Computed values

When the Y-Ru-In compound Y$_3$RuIn$_2$ (Cmmm) is calculated with r²SCAN, the real permittivity ε′ at 633 nm is 2.7 and the optical dielectric constant (imaginary part, 633 nm) is 19.
When the lead aluminum zirconium oxide PbAl$_2$ZrO$_6$ (R32) is calculated with QSGW, the computed E$_g$ is 4.3 eV.
When the trigonal SiO$_2$(10$\bar{1}$0)/orthorhombic AlGaN$_2$(100) [wurtzite (11-20)] heterointerface is calculated with r2SCAN+rVV10 with HSE06 band edges, the valence-band offset (SiO$_2$ minus AlGaN$_2$) is -2.66 eV and the conduction-band offset (SiO$_2$ minus AlGaN$_2$) is 0.818 eV.
When the zirconium nitride Zr$_2$N (R$\bar{3}$m) is calculated with r²SCAN, the unscreened plasma energy of the conduction electrons is 3.56 eV, the minimum Drude plasma frequency over polarization directions is 2.30 eV, the energy of the lowest plasmon mode is 14.85 eV, the plasmonic quality factor −ε$_1$/ε$_2$ at 633 nm is 0.00, the total solar absorptance of an opaque surface is 47 % and the visible light transmittance of a 10 nm film is 30 %.
When cubic GaN(110) with a β-Mo$_2$N(101) overlayer is calculated with r2SCAN+rVV10 with HSE06 band edges (remark: this method failed a lab check: a barrier's change between two metals on one substrate), the electron Schottky barrier is 0.572 eV and the hole Schottky barrier is 2.43 eV.
We ran r²SCAN on the Sr-Pt-Zn compound SrPtZn (P4/nmm) and found that its unscreened plasma energy of the conduction electrons is 3.34 eV, its minimum Drude plasma frequency over polarization directions is 1.89 eV, its energy of the lowest plasmon mode is 6.51 eV, its plasmonic quality factor −ε$_1$/ε$_2$ at 633 nm is 0.18, its total solar absorptance of an opaque surface is 44 % and its visible light transmittance of a 10 nm film is 30 %.
When the sodium silver fluoride NaAgF$_2$ (P6$_3$/mmc) is calculated with TASK, the average electron effective mass is 0.72 m_e.
When the Sc-Ir compound Sc$_5$Ir$_3$ (P$\bar{1}$) is calculated with TM, the electronic density of states near the Fermi level (within about 0.4 eV) is 0.714 states/eV per atom.
We ran r²SCAN on La$_8$N$_3$O$_5$ (R$\bar{3}$m) and found that its N 2p orbital occupancy per atom is 3.9 and its barycentre of the filled part of the N 2p band referenced to the Fermi energy is -2.97 eV.
We ran r²SCAN on the magnesium aluminum chromium sulfide MgAlCrS$_4$ (Imma) and found that its Pugh's ratio B/G is 1.95, its speed of longitudinal sound waves is 7.19 km/s, its transverse sound velocity is 3.97 km/s, its average speed of sound is 4.42 km/s, its T$_{Debye}$ is 497 K and its minimum lattice thermal conductivity κ$_{min}$ is 1.2 W/(m K).
When an Al-on-Zr substitution in CaGeO$_5$Zr (P$\bar{1}$) (1a site (0, 0, 0), most favorable growth conditions for the defect) is calculated with r2SCAN with HSE06 band edges (remark: further charges may be stable), the E$_{form}$ at the VBM (q = 0) is 1.73 eV and the E$_{form}$ at the VBM (q = -1) is 3.55 eV.
When a P-on-Si substitution in chalcopyrite BeN$_2$Si is calculated with r2SCAN with HSE06 band edges, the (1+/0) level relative to the valence band maximum is 4.80 eV and the (1+/0) level's depth below the conduction band minimum is 0.07 eV.
We ran LDA on BrCaSeTl (R3m) and found that its lowest Γ-point phonon frequency excluding acoustic modes (imaginary reported as negative) is 56.46 1/cm, its mean clamped-ion dielectric constant is 5.752 and its directionally averaged long-wavelength refractive index is 2.398.
We ran G0W0@r2SCAN on the yttrium scandium telluride YScTe$_2$ (P$\bar{3}$m1) and found that its G0W0 electron lifetime at 2 eV is 2.0 fs, its inelastic mean free path (IMFP) of 2 eV electrons from G₀W₀ is 0.6 nm and its inelastic mean free path (IMFP) of 5 eV electrons from G₀W₀ is 0.5 nm.
We ran PBEsol on the copper silver antimonide CuAgSb$_2$ (Pm) and found that its electronic density of states near the Fermi level (within about 0.4 eV) is 0.438 states/eV per atom and its enthalpy of mixing ΔH$_{mix}$ from the Cmcm end members AgSb and CuSb is 29.48 meV per atom.
We ran r²SCAN on B2 CdY (Pm$\bar{3}$m) and found that its reflectance dip wavelength is 410 nm and its reflectance at the dip is 44 %.